Cs2GeF2Cl4 (I4/mmm), under 4 GPa / HISS / calculated E_g: 4.76 eV